Calculated properties

Within r²SCAN, AgPdO2 (space group C2/m) is found to have an electron occupation of the 4d subshell per silver atom of 9.7, a VBM-referenced center of mass of the occupied Ag 4d partial DOS of -3.49 eV, an electron occupation of the 4d subshell per palladium atom of 8.2, a VBM-referenced center of mass of the occupied Pd 4d partial DOS of -3.27 eV, an electron occupation of the 2p subshell per oxygen atom of 4.9 and a VBM-referenced center of mass of the occupied O 2p partial DOS of -4.16 eV. Within HSE, Sn7S5Se2 (space group #166) is found to have a volume per atom of 25.2 Å³ per atom. Within r²SCAN with HSE06 band edges, fluorine on the oxygen site in tetragonal lead(II) titanate (space group #99) (site 1b at 0.5 0.5 0.84) (remark: further charges may be stable) is found to have a zero-phonon transition energy for hole capture by the q = 0 defect of 2.54 eV, a lattice reorganization energy λ (h⁺ capture, initial q = 0) of 0.78 eV, a mean energy of the phonons coupled to hole capture by a centre of charge 0 of 82 meV, a lower bound on the Huang–Rhys factor S for hole capture in charge state 0 of 9.5, a classical barrier height E_b for nonradiative h⁺ capture at q = 0 of 1.00 eV and a vertical emission energy for radiative hole capture by the 0 state of 1.76 eV. Within r²SCAN, ordered Ta0.75Nb0.25Mn (space group #47) is found to have a CIELAB lightness of 82, a CIELAB red-green coordinate a* of -1, a CIELAB b* (+ yellow, − blue) of -1 and a C* (CIELAB color) of 1. CoMnCrGe (space group #216) was studied in r²SCAN, where its calculated width of the forbidden gap in the insulating spin sub-band equals 0.86 eV. Within r²SCAN+U, CoMnP4O12 (space group C2/c) is found to have an elastic modulus c44 of 56.3 GPa, an elastic modulus c55 of 34.0 GPa, an elastic modulus c66 of 35.6 GPa, an elastic modulus c15 of 2.3 GPa, an elastic modulus c25 of -5.2 GPa and an elastic modulus c35 of 1.1 GPa. ordered Mg0.25Cd0.75Se (space group #215) was studied in the study of doping limits (r²SCAN+rVV10, against HSE06's band edges), where its n-type doping limit below the conduction band minimum equals -0.63 eV, its E_pin(p-type) − E_VBM equals 0.08 eV and its lower of the two doping limits, each measured into the gap from its band edge equals -0.63 eV. The (111) surface of Ba2NdTaO6 (space group C2/m) was studied in the study of adsorption in HSE06+D4 (starting from r²SCAN's structures), where its E_ads of OH (HSE06+D4) equals 0.56 eV.